Simulation summary

## rhombohedral TiV2C2 [R-3m]
SG4 results
cell volume V (hexagonal axes, 15 atoms): 155.4 Å³

## tetragonal Pd5AuIn2 [I4/mmm]
r2SCAN+SOC results
cell volume V (Z = 2): 260.7 Å³

## tetragonal Sr2PdCuN [P4/mmm]
DFT-LDA results
cell volume V (5 atoms): 96.51 Å³

## tetragonal WCu [P4/nmm]
vdW-DF-cx results
cell volume V (4 atoms): 55.85 Å³

## AuZn3SbO6 [R-3c]
SevenNet-l3i5 (machine-learned potential) results
cell volume V (hexagonal axes, Z = 6): 870.7 Å³

## LiPdH2 [I41/amd]
r²SCAN results
cell volume V (16 atoms): 131.0 Å³

## In4SiGeO2 [C2]
SevenNet-l3i5 (machine-learned potential) results
cell volume V: 370.7 Å³
number of formula units Z: 2
volume per atom: 23.17 Å³

## tetragonal Mg4Hg3P2 [I4/mmm]
r²SCAN results
cell volume V (18 atoms): 385.6 Å³